First-principles data

[PBEsol] K₂S₂O₅ [P2₁/m, monoclinic], (001) plane strained biaxially by -0.75%: lowest optical-branch frequency at the BZ center (negative for an imaginary mode) = 47.71 1/cm
[HSE06] ramsdellite titania [Pnma, orthorhombic], +2% biaxial strain parallel to (100), zero out-of-plane strain: computed bandgap energy = 4.05 eV [lab value: TiO2 (TiO2(B)): band gap 3.0 eV (n-type)]